- orthorhombic Al3Ir2Ba in Cmcm: r2SCAN formation enthalpy -0.80 eV per atom